1. AgZnGaTe3 (space group C2221): DD-RSH-CAM with spin-orbit coupling theoretical band gap 1.53 eV
2. C$_4$H$_5$N$_3$I$_2$ (space group P-1): r2SCAN+rVV10 Pugh's ratio B/G 2.09, longitudinal acoustic velocity 2.58 km/s, speed of sound (transverse waves) 1.40 km/s, average sound speed v$_{avg}$ 1.56 km/s, Debye temperature 193 K, lower limit of lattice thermal conductivity 0.52 W m-1 K-1
3. Y3PtAl3Si2 (space group P-62m): r²SCAN second-order elastic constant C$_{11}$ 161 GPa, second-order elastic constant C$_{12}$ 69.8 GPa, second-order elastic constant C$_{13}$ 68.2 GPa, second-order elastic constant C$_{33}$ 208 GPa, second-order elastic constant C$_{44}$ 100 GPa
4. LaMnSi$_2$ (space group Cmcm), dilute P impurity: r²SCAN (remark: it replaces Si) solution energy E$_{sol}$ at solute saturation 0.95 eV, solute relaxation volume -1.3 Å³ per solute atom
5. BiMgO3 (space group R3), electrons: r2SCAN+SOC (remark: The undoped crystal's own electrons and holes change the coefficient by 10 μV/K or more up to 10¹⁸ per cm³ at 900 K, and the second set's often at heavier doping and lower temperature too. Those values hang on the gap, and on giving electrons and holes the same relaxation time. r2SCAN usually makes a gap too narrow. HSE06 gives these bands a gap of 1.97 eV) Seebeck coefficient S at T = 300 K and doping concentration 1e+18 cm⁻³ -539 μV K⁻¹, Seebeck coefficient S at T = 300 K and doping concentration 1e+19 cm⁻³ -342 μV K⁻¹, Seebeck coefficient S at T = 300 K and doping concentration 1e+20 cm⁻³ -160 μV K⁻¹, Seebeck coefficient S at T = 300 K and doping concentration 1e+21 cm⁻³ -48 μV K⁻¹
6. Ca$_2$Ni$_4$ZnAs$_3$ (space group P-4m2): r²SCAN CIE L* 78, CIE 1976 a* coordinate 1, b* coordinate in CIELAB colour space 10, CIE 1976 a,b chroma 10
7. corundum (Al$_2$O$_3$), O-site N neighboring Al-site Si: r²SCAN (remark: N_O–Si_Al(+4) may not be converged) binding energy E$_b$ (N$_{O}^{3+}$ + Si$_{Al}^{+}$ → (N$_{O}$-Si$_{Al}$)$^{4+}$, energy released on pairing) -1.03 eV
8. α-Bi$_2$Te$_3$: r2SCAN and r2SCAN+rVV10 static dielectric constant 74.1; vs experimental value: static permittivity = 360 (in the basal plane, 298 K, free-carrier (Drude) part separated, infrared reflectance oscillator fit)
9. K$_2$NaPbF$_8$ (space group P2/m): r²SCAN total spin moment M$_{spin}$ with spin–orbit coupling (SOC) 1.00 μB per formula unit
10. C$_7$H$_6$N$_4$O$_2$ (space group P2$_1$/c): r2SCAN+rVV10 E$_{hull}$ 180 meV/atom, cohesive energy (E$_{coh}$) 5.14 eV/atom, ρ 1.74 g/cc
11. KPd$_2$O$_3$ (space group R-3m), n-type carriers: HSE06+SOC (S²σ/τ)_max at T = 300 K 21 ×10¹⁰ W/(m K² s), (S²σ/τ)_max at T = 600 K 27 ×10¹⁰ W/(m K² s), (S²σ/τ)_max at T = 900 K 28 ×10¹⁰ W/(m K² s)
12. Ni$_2$Pd$_2$Zn$_3$ (space group R-3m): r²SCAN main component V$_{zz}$ of the EFG tensor at Ni 0.05 ×10²¹ V/m², magnitude of e²qQ/h at the Ni site 0.179 MHz, main component V$_{zz}$ of the EFG tensor at Pd -2.06 ×10²¹ V/m², asymmetry parameter of the electric field gradient at Pd 0.00
13. Rb$_3$Y$_2$ScO$_6$ (space group C2/m): HSE theoretical band gap 5.05 eV
14. Cs$_8$O$_3$I$_2$ (space group C2/m): r2SCAN+rVV10 average volume per atom 43.1 Å^3/atom
15. TmNiBi (space group F-43m): r²SCAN second-order elastic constant C$_{11}$ 189 GPa, second-order elastic constant C$_{12}$ 45.4 GPa, second-order elastic constant C$_{44}$ 51.1 GPa
16. Ti2NbV2B6 (space group Cmmm): r²SCAN occupation n_2p per B atom 2.6, normalized first moment of the occupied B 2p projected density of states about E$_F$ -4.43 eV